DFT results

crystal  symmetry  system  theory  remark  result
Ti₂Ni₂GaBi  No. 122  -  DFT-r2SCAN  -  largest longitudinal e 0.63 C/m²; largest longitudinal d 4.3 pC/N; largest shear d 8.3 pC/N; size of hydrostatic d 0.0 pC/N; largest longitudinal g 16.3 mV m/N; largest thickness coupling k2 0.7 %
BaSrS₂  No. 166  -  r²SCAN+rVV10  without LO-TO splitting  top optical phonon 242 cm⁻¹
MgZrRu₄  No. 216  -  DFT-PBEsol  -  bulk modulus 215 GPa
CuFeO(PO₄)  No. 62  (Cu_Fe + Fe_Cu) defect complex, charge: 0  r²SCAN+U  -  energy to exchange two nearby atoms 0.90 eV